[r²SCAN+rVV10] Y2LaCaTe4 in P2/m, #10: distance to the convex hull = 30 meV atom⁻¹, E_coh per atom = 4.84 eV/atom, total density of states (TDOS) at EF = 0.51 per eV per atom, bare Sommerfeld coefficient = 9.60 mJ/(mol K²), mass per unit volume = 5.86 g cm⁻³, formation energy E_f calculated with spin–orbit coupling (SOC) = -1.693 eV/atom
[r²SCAN] Mg2PtAu in P4/mmm: distance to the convex hull = 20 meV atom⁻¹, E_coh per atom = 3.87 eV/atom, total density of states (TDOS) at EF = 0.25 per eV per atom, bare Sommerfeld coefficient = 2.36 mJ/(mol K²), mass per unit volume = 11.13 g cm⁻³, formation energy E_f calculated with spin–orbit coupling (SOC) = -0.723 eV/atom
[r²SCAN] Ti6GaAl5 in P2/m: distance to the convex hull = 3 meV atom⁻¹, E_coh per atom = 4.54 eV/atom, total density of states (TDOS) at EF = 0.58 per eV per atom, bare Sommerfeld coefficient = 16.4 mJ/(mol K²), mass per unit volume = 4.25 g cm⁻³
[r²SCAN] Mo3Ni2Pt4 in C2/m: distance to the convex hull = 80 meV atom⁻¹, E_coh per atom = 5.65 eV/atom, total density of states (TDOS) at EF = 0.82 per eV per atom, bare Sommerfeld coefficient = 17.46 mJ/(mol K²), mass per unit volume = 15.35 g cm⁻³, formation energy E_f calculated with spin–orbit coupling (SOC) = -0.209 eV/atom
[r²SCAN] Fe7Zr6 in R-3m, #166: distance to the convex hull = 63 meV atom⁻¹, E_coh per atom = 5.24 eV/atom, total density of states (TDOS) at EF = 0.63 per eV per atom, bare Sommerfeld coefficient = 19.5 mJ/(mol K²), mass per unit volume = 7.31 g cm⁻³
[r²SCAN] Sn4RhNiBa2 in Amm2, #38: distance to the convex hull = 16 meV atom⁻¹, E_coh per atom = 4.01 eV/atom, total density of states (TDOS) at EF = 0.46 per eV per atom, bare Sommerfeld coefficient = 8.56 mJ/(mol K²), mass per unit volume = 7.15 g cm⁻³, formation energy E_f calculated with spin–orbit coupling (SOC) = -0.607 eV/atom
[r²SCAN+U] V2AmCeO8 in I-4m2, #119: distance to the convex hull = 0.0 meV atom⁻¹, total density of states (TDOS) at EF = 0.62 per eV per atom, bare Sommerfeld coefficient = 17.4 mJ/(mol K²), mass per unit volume = 5.84 g cm⁻³, density of states at the Fermi level with spin-orbit coupling = 0.53 per eV per atom
[r²SCAN] InSr2 in Cmcm, #63: distance to the convex hull = 87 meV atom⁻¹, E_coh per atom = 2.34 eV/atom, total density of states (TDOS) at EF = 0.54 per eV per atom, bare Sommerfeld coefficient = 3.81 mJ/(mol K²), mass per unit volume = 3.98 g cm⁻³
[r²SCAN] Zn3Sc4Si in R-3m, #166: distance to the convex hull = 59 meV atom⁻¹, E_coh per atom = 3.63 eV/atom, total density of states (TDOS) at EF = 0.65 per eV per atom, bare Sommerfeld coefficient = 12.24 mJ/(mol K²), mass per unit volume = 4.63 g cm⁻³
[r²SCAN] Ag2RhBa2 in C2/m, #12: distance to the convex hull = 75 meV atom⁻¹, E_coh per atom = 3.24 eV/atom, total density of states (TDOS) at EF = 0.48 per eV per atom, bare Sommerfeld coefficient = 5.65 mJ/(mol K²), mass per unit volume = 6.73 g cm⁻³
[r²SCAN] RuFeP2 in P21/m, #11: distance to the convex hull = 24 meV atom⁻¹, E_coh per atom = 4.95 eV/atom, total density of states (TDOS) at EF = 0.32 per eV per atom, bare Sommerfeld coefficient = 3.04 mJ/(mol K²), mass per unit volume = 7.31 g cm⁻³
[r²SCAN] Ni3Ge2 in Cmcm, #63: distance to the convex hull = 44 meV atom⁻¹, E_coh per atom = 4.57 eV/atom, total density of states (TDOS) at EF = 0.39 per eV per atom, bare Sommerfeld coefficient = 4.65 mJ/(mol K²), mass per unit volume = 8.35 g cm⁻³
[r²SCAN] Ce2Si7 in Cmmm, #65: distance to the convex hull = 150 meV atom⁻¹, E_coh per atom = 4.81 eV/atom, total density of states (TDOS) at EF = 0.76 per eV per atom, bare Sommerfeld coefficient = 16.11 mJ/(mol K²), mass per unit volume = 5.10 g cm⁻³
[r²SCAN] ZnSr2SbO6 in I4/m, #87: distance to the convex hull = 67 meV atom⁻¹, E_coh per atom = 4.63 eV/atom, total density of states (TDOS) at EF = 0.54 per eV per atom, bare Sommerfeld coefficient = 12.8 mJ/(mol K²), mass per unit volume = 6.00 g cm⁻³, formation energy E_f calculated with spin–orbit coupling (SOC) = -2.164 eV/atom
[r²SCAN] Zn2AuCu in P4/mmm, #123: distance to the convex hull = 16 meV atom⁻¹, E_coh per atom = 2.72 eV/atom, total density of states (TDOS) at EF = 0.25 per eV per atom, bare Sommerfeld coefficient = 2.32 mJ/(mol K²), mass per unit volume = 11.5 g cm⁻³, formation energy E_f calculated with spin–orbit coupling (SOC) = -0.166 eV/atom
[r²SCAN] Zr2As2TeS in Imm2, #44: distance to the convex hull = 90 meV atom⁻¹, E_coh per atom = 4.85 eV/atom, total density of states (TDOS) at EF = 0.07 per eV per atom, bare Sommerfeld coefficient = 1.08 mJ/(mol K²), mass per unit volume = 6.38 g cm⁻³, formation energy E_f calculated with spin–orbit coupling (SOC) = -1.126 eV/atom
[r²SCAN] Cu3Pt2Pd3 in Immm, #71: distance to the convex hull = 26 meV atom⁻¹, E_coh per atom = 4.52 eV/atom, total density of states (TDOS) at EF = 0.70 per eV per atom, bare Sommerfeld coefficient = 13.20 mJ/(mol K²), mass per unit volume = 13.49 g cm⁻³, formation energy E_f calculated with spin–orbit coupling (SOC) = -0.100 eV/atom
[r²SCAN] A15 Mo3Ge in Pm-3n: distance to the convex hull = 0.0 meV atom⁻¹, E_coh per atom = 5.35 eV/atom, total density of states (TDOS) at EF = 0.46 per eV per atom, bare Sommerfeld coefficient = 4.32 mJ/(mol K²), mass per unit volume = 9.96 g cm⁻³; vs observed: density 9.7 g/cm³ (cubic)
[r²SCAN] BiCaBa2O6 in Fm-3m, #225: distance to the convex hull = 78 meV atom⁻¹, E_coh per atom = 4.79 eV/atom, total density of states (TDOS) at EF = 0.60 per eV per atom, bare Sommerfeld coefficient = 14.2 mJ/(mol K²), mass per unit volume = 6.35 g cm⁻³, formation energy E_f calculated with spin–orbit coupling (SOC) = -2.192 eV/atom
[r²SCAN] AlPdZr4 in I422, #97: distance to the convex hull = 37 meV atom⁻¹, E_coh per atom = 5.49 eV/atom, total density of states (TDOS) at EF = 1.05 per eV per atom, bare Sommerfeld coefficient = 14.82 mJ/(mol K²), mass per unit volume = 6.73 g cm⁻³
[r²SCAN] PuCu2Li2Se4 in C2/m, #12: distance to the convex hull = 21 meV atom⁻¹, E_coh per atom = 3.77 eV/atom, total density of states (TDOS) at EF = 0.31 per eV per atom, bare Sommerfeld coefficient = 6.48 mJ/(mol K²), mass per unit volume = 6.22 g cm⁻³, formation energy E_f calculated with spin–orbit coupling (SOC) = -1.070 eV/atom
[r²SCAN] PtNi2La in R-3m, #166: distance to the convex hull = 112 meV atom⁻¹, E_coh per atom = 5.27 eV/atom, total density of states (TDOS) at EF = 0.73 per eV per atom, bare Sommerfeld coefficient = 6.92 mJ/(mol K²), mass per unit volume = 11.28 g cm⁻³, formation energy E_f calculated with spin–orbit coupling (SOC) = -0.532 eV/atom
[r²SCAN] Au6Ca5Ba in P2/m, #10: distance to the convex hull = 61 meV atom⁻¹, E_coh per atom = 3.53 eV/atom, total density of states (TDOS) at EF = 0.62 per eV per atom, bare Sommerfeld coefficient = 17.5 mJ/(mol K²), mass per unit volume = 8.47 g cm⁻³, formation energy E_f calculated with spin–orbit coupling (SOC) = -0.783 eV/atom
[r²SCAN] Sc2MgIr4Ga in P4/mmm: distance to the convex hull = 4 meV atom⁻¹, E_coh per atom = 5.96 eV/atom, total density of states (TDOS) at EF = 0.31 per eV per atom, bare Sommerfeld coefficient = 5.84 mJ/(mol K²), mass per unit volume = 12.9 g cm⁻³, formation energy E_f calculated with spin–orbit coupling (SOC) = -0.802 eV/atom